DFT results

crystal, space group, method, result
intermetallic HfRu4Sn3, I4/mmm, r2SCAN meta-GGA, energy above hull 41 meV/atom; cohesive energy 5.53 eV/atom; states at Fermi level 0.21 per eV per atom; unenhanced Sommerfeld coefficient 4.00 mJ/(mol K²); density 11.88 g/cm³; formation energy with spin-orbit coupling -0.361 eV/atom
intermetallic Mn3NiIr4, Pmmm, r2SCAN meta-GGA, energy above hull 15 meV/atom; cohesive energy 5.70 eV/atom; states at Fermi level 0.58 per eV per atom; unenhanced Sommerfeld coefficient 10.88 mJ/(mol K²); density 15.53 g/cm³; formation energy with spin-orbit coupling -0.348 eV/atom
intermetallic Sc5Ni4Pd, P4/mmm, r2SCAN meta-GGA, energy above hull 2 meV/atom; cohesive energy 4.84 eV/atom; states at Fermi level 0.64 per eV per atom; unenhanced Sommerfeld coefficient 15.1 mJ/(mol K²); density 5.86 g/cm³
intermetallic LaPd2Zn2, I4/mmm, r2SCAN meta-GGA, energy above hull 33 meV/atom; cohesive energy 3.68 eV/atom; states at Fermi level 0.46 per eV per atom; unenhanced Sommerfeld coefficient 5.40 mJ/(mol K²); density 8.24 g/cm³
intermetallic LaIr2Sn2, P21/m, r2SCAN meta-GGA, energy above hull 19 meV/atom; cohesive energy 5.60 eV/atom; states at Fermi level 0.64 per eV per atom; unenhanced Sommerfeld coefficient 7.50 mJ/(mol K²); density 11.35 g/cm³; formation energy with spin-orbit coupling -0.650 eV/atom
NiPd5Cu2, Pbam, r2SCAN meta-GGA, energy above hull 18 meV/atom; cohesive energy 4.17 eV/atom; states at Fermi level 0.65 per eV per atom; unenhanced Sommerfeld coefficient 12.16 mJ/(mol K²); density 10.88 g/cm³
magnesium rhodium silicide (MgRh2Si), P4/mmm, r2SCAN meta-GGA, energy above hull 9 meV/atom; cohesive energy 5.11 eV/atom; states at Fermi level 0.38 per eV per atom; unenhanced Sommerfeld coefficient 3.56 mJ/(mol K²); density 7.86 g/cm³
cerium uranium nitride (Ce5UN6), C2/m, r2SCAN meta-GGA, energy above hull 0.0 meV/atom; cohesive energy 6.20 eV/atom; states at Fermi level 0.49 per eV per atom; unenhanced Sommerfeld coefficient 13.8 mJ/(mol K²); density 8.81 g/cm³; formation energy with spin-orbit coupling -1.709 eV/atom
strontium rhodium germanide (Sr2RhGe), R3m, r2SCAN+rVV10, energy above hull 54 meV/atom; cohesive energy 4.00 eV/atom; states at Fermi level 0.83 per eV per atom; unenhanced Sommerfeld coefficient 7.80 mJ/(mol K²); density 4.49 g/cm³
MgZnAl3, P21/m, r2SCAN meta-GGA, energy above hull 106 meV/atom; cohesive energy 2.74 eV/atom; states at Fermi level 0.35 per eV per atom; unenhanced Sommerfeld coefficient 4.15 mJ/(mol K²); density 3.24 g/cm³
intermetallic La3CoGa, C2/m, r2SCAN meta-GGA, energy above hull 79 meV/atom; cohesive energy 4.12 eV/atom; states at Fermi level 0.72 per eV per atom; unenhanced Sommerfeld coefficient 8.45 mJ/(mol K²); density 6.70 g/cm³
intermetallic Th2ScAl3, P63/mmc, r2SCAN meta-GGA, energy above hull 0.0 meV/atom; cohesive energy 4.87 eV/atom; states at Fermi level 0.44 per eV per atom; unenhanced Sommerfeld coefficient 6.18 mJ/(mol K²); density 7.07 g/cm³; formation energy with spin-orbit coupling -0.432 eV/atom
intermetallic Y2AuZn, P4/mmm, r2SCAN meta-GGA, energy above hull 17 meV/atom; cohesive energy 3.94 eV/atom; states at Fermi level 0.53 per eV per atom; unenhanced Sommerfeld coefficient 4.96 mJ/(mol K²); density 8.01 g/cm³; formation energy with spin-orbit coupling -0.675 eV/atom
intermetallic Y2PdPtAl4, Amm2, r2SCAN meta-GGA, energy above hull 1 meV/atom; cohesive energy 5.01 eV/atom; states at Fermi level 0.35 per eV per atom; unenhanced Sommerfeld coefficient 6.64 mJ/(mol K²); density 6.41 g/cm³; formation energy with spin-orbit coupling -0.955 eV/atom
intermetallic Mg3RhGa2, Immm, r2SCAN meta-GGA, energy above hull 53 meV/atom; cohesive energy 3.07 eV/atom; states at Fermi level 0.44 per eV per atom; unenhanced Sommerfeld coefficient 6.18 mJ/(mol K²); density 4.89 g/cm³
calcium palladium silicide (Ca3Pd2Si2), Pbcm, r2SCAN meta-GGA, energy above hull 0.0 meV/atom; cohesive energy 4.19 eV/atom; states at Fermi level 0.30 per eV per atom; unenhanced Sommerfeld coefficient 5.04 mJ/(mol K²); density 4.28 g/cm³
intermetallic Cr2Pt9Zn, P4/mmm, r2SCAN meta-GGA, energy above hull 0.0 meV/atom; cohesive energy 5.32 eV/atom; states at Fermi level 0.95 per eV per atom; unenhanced Sommerfeld coefficient 26.8 mJ/(mol K²); density 18.01 g/cm³; formation energy with spin-orbit coupling -0.337 eV/atom
terbium nickel silicide (TbNi2Si2), I4/mmm, r2SCAN meta-GGA, energy above hull 0.0 meV/atom; states at Fermi level 0.60 per eV per atom; unenhanced Sommerfeld coefficient 7.10 mJ/(mol K²); density 7.45 g/cm³
intermetallic Ca4NiAg, C2/c, r2SCAN meta-GGA, energy above hull 61 meV/atom; cohesive energy 2.74 eV/atom; states at Fermi level 0.57 per eV per atom; unenhanced Sommerfeld coefficient 7.98 mJ/(mol K²); density 3.08 g/cm³
intermetallic FeCo4Ni7, P-1, r2SCAN meta-GGA, energy above hull 31 meV/atom; cohesive energy 4.71 eV/atom; states at Fermi level 0.79 per eV per atom; unenhanced Sommerfeld coefficient 22.3 mJ/(mol K²); density 9.09 g/cm³
ytterbium nickel carbide (Yb4Ni2C5), Pmm2, r2SCAN meta-GGA, energy above hull 51 meV/atom; cohesive energy 5.33 eV/atom; states at Fermi level 1.57 per eV per atom; unenhanced Sommerfeld coefficient 40.7 mJ/(mol K²); density 9.53 g/cm³
ScHf4Zr4, I4/mmm, r2SCAN meta-GGA, energy above hull 96 meV/atom; cohesive energy 5.73 eV/atom; states at Fermi level 1.39 per eV per atom; unenhanced Sommerfeld coefficient 29.52 mJ/(mol K²); density 9.00 g/cm³; formation energy with spin-orbit coupling 0.069 eV/atom
intermetallic YSc2, C2/m, r2SCAN meta-GGA, energy above hull 38 meV/atom; cohesive energy 4.02 eV/atom; states at Fermi level 0.77 per eV per atom; unenhanced Sommerfeld coefficient 5.43 mJ/(mol K²); density 3.57 g/cm³
VFe2Rh, P4/mmm, r2SCAN meta-GGA, energy above hull 60 meV/atom; cohesive energy 5.04 eV/atom; states at Fermi level 0.73 per eV per atom; unenhanced Sommerfeld coefficient 6.88 mJ/(mol K²); density 8.60 g/cm³